Compound	Symmetry	Functional	Unit cell volume (Z = 4) [Å³]
PNS	Cc	r2SCAN+rVV10	198.8